At the r²SCAN with HSE06 band edges level, La on Sr's site in SrBiO2Br (Cmcm) (remark: further charges may be stable) shows a zero phonon line (hole capture at charge 0) of 3.55 eV, a relaxation energy (hole capture at charge 0) of 1.27 eV, a mean phonon energy (hole capture at charge 0) of 39 meV, a lower bound on the Huang Rhys factor (hole capture at charge 0) of 32.8, a classical barrier to nonradiative capture (hole capture at charge 0) of 1.02 eV and an emission peak if radiative (hole capture at charge 0) of 2.27 eV. According to r²SCAN with HSE06 band edges, C on O's site in ZrO2 (Pca21) (site 4a at 0.13 0.43 0.36) (remark: further charges may be stable) has a zero phonon line (electron capture at charge +3) of 2.84 eV, a relaxation energy (electron capture at charge +3) of 1.11 eV, a mean phonon energy (electron capture at charge +3) of 68 meV, a lower bound on the Huang Rhys factor (electron capture at charge +3) of 16.3, a classical barrier to nonradiative capture (electron capture at charge +3) of 0.67 eV and an emission peak if radiative (electron capture at charge +3) of 1.73 eV. According to r²SCAN with HSE06 band edges, barium replacing cesium in CsNa8B21O36 (I-4, no. 82) has a zero phonon line (hole capture at charge 0) of 5.31 eV, a relaxation energy (hole capture at charge 0) of 0.74 eV, a mean phonon energy (hole capture at charge 0) of 75 meV, a classical barrier to nonradiative capture (hole capture at charge 0) of 7.02 eV, an emission peak if radiative (hole capture at charge 0) of 4.57 eV and an emission width at 300 K (hole capture at charge 0) of 0.59 eV. At the r²SCAN with HSE06 band edges level, molybdenum replacing arsenic in Mg2AsN3 (Cmc2_1, no. 36) shows a zero phonon line (hole capture at charge 0) of 2.37 eV, a relaxation energy (hole capture at charge 0) of 0.72 eV, a mean phonon energy (hole capture at charge 0) of 83 meV, a lower bound on the Huang Rhys factor (hole capture at charge 0) of 8.6 and an emission peak if radiative (hole capture at charge 0) of 1.65 eV. According to r²SCAN with HSE06 band edges, Mn on Cu's site in RbCu2VS4 (Ama2) (site 4b at 0.25 0.4 0.25) has a zero phonon line (electron capture at charge +1) of 1.39 eV, a relaxation energy (electron capture at charge +1) of 0.17 eV, an emission peak if radiative (electron capture at charge +1) of 1.22 eV and an emission width at 300 K (electron capture at charge +1) of 0.22 eV. According to r²SCAN with HSE06 band edges, interstitial oxygen in La3GaO6 (Cmc2_1, no. 36) (remark: further charges may be stable) has a zero phonon line (electron capture at charge 0) of 3.03 eV and a classical barrier to nonradiative capture (electron capture at charge 0) of 0.00 eV. According to r²SCAN with HSE06 band edges, Cr on Mg's site in MgZn2O3 (Imm2) (remark: further charges may be stable) has a zero phonon line (hole capture at charge +1) of 1.89 eV, a relaxation energy (hole capture at charge +1) of 1.18 eV, a mean phonon energy (hole capture at charge +1) of 65 meV, a lower bound on the Huang Rhys factor (hole capture at charge +1) of 18.1, a classical barrier to nonradiative capture (hole capture at charge +1) of 0.11 eV and an emission peak if radiative (hole capture at charge +1) of 0.71 eV. According to r²SCAN with HSE06 band edges, an oxygen vacancy in yttrium scandate (YScO3) (Ibca, no. 73) (16f lattice site located at 0.12, 0.11, 0.16) (remark: further charges may be stable) has a zero phonon line (hole capture at charge +1) of 3.24 eV and a mean phonon energy (hole capture at charge +1) of 51 meV.